DFT results

[r²SCAN] tetragonal AgCaSr in I4mm: conventional cell volume = 204.6 Å³, number of formula units Z = 2, volume per atom = 34.10 Å³